With r2SCAN+U+rVV10, we obtain for MnCsICl2 [R-3m] a magnetic moment of 0.00 μB per atom.

With r²SCAN, we obtain for SrF3 [P21/m] an electron mass (along a) of 1.3 m_e.

With r2SCAN+rVV10, we obtain for monolayer antimonene on VS2 a unrelaxed work of separation of 0.308 J/m², a spacing of 3.23 Å, a work function of the contact of 5.67 eV and a change of vacuum level on adding the sheet of -0.808 eV.

With r²SCAN, we obtain for VNbCAs [P63mc] a mean Bader basin volume (Nb) of 12.3 Å³, a mean Bader basin volume (V) of 8.9 Å³, a mean Bader basin volume (C) of 11.7 Å³ and a mean Bader basin volume (As) of 19.5 Å³.

Calculations on Mo11Ta5 [P4/mmm] (double counting: fixed, bands: r2scan, kelvin: 600) with r2SCAN+DMFT at 600 K with a fixed double counting yield a magnetic ions' share of the states at the poorer edge of the gap by DMFT, taken as 0 if there is no gap or a wide band sets it of 0.00 %.

Calculations on Li2Cr5P4O16 [P-1] with r2SCAN+U yield a magnetic moment of 0.00 μB per atom.

Calculations on conduction-band electrons in ZrCuCsSe3 [Cmcm] with HSE06 + spin-orbit coupling yield a highest power factor over relaxation time (300 K) of 21 ×10¹⁰ W/(m K² s), a highest power factor over relaxation time (600 K) of 40 ×10¹⁰ W/(m K² s) and a highest power factor over relaxation time (900 K) of 52 ×10¹⁰ W/(m K² s).

With r2SCAN shifted to the HSE06 gap, we obtain for Mg2VO3(PO4) [Cm] a refractive index at long wavelengths of 1.84, an electronic permittivity of 3.40, a refractive index at 589 nm of 1.89, a birefringence at long wavelengths of 0.057, a birefringence at 589 nm of 0.059 and a Abbe number of 27.